With rVV10, we obtain for CuSn₃O₄ (Amm2, orthorhombic) (lattice fixed to that of CdSn₃O₄) a lowest ω_opt(Γ) (< 0 if imaginary) of 63.43 cm-1.
Calculations on Ba₃Mg₂Cu₂As₄ (P3̄m1, trigonal) with GGA-PBEsol yield a lowest ω_opt(Γ) (< 0 if imaginary) of 47.30 cm-1, an average κ_L at 300 K of 2.816 W/(m·K), a lattice thermal conductivity perpendicular to the c axis at 300 K of 2.889 W/(m·K), a lattice contribution to the c-axis thermal conductivity at 300 K of 2.671 W/(m·K) and a mean κ_lat of the monoisotopic crystal at T = 300 K of 2.841 W/(m·K).